Computed values

Rb2KCu2Br7 (I4/mmm) / r2SCAN+rVV10 / ΔHf: -1.2 eV/atom
CsLiY2Te4 (Cmcm) / r2SCAN+rVV10 / ΔHf: -1.6 eV/atom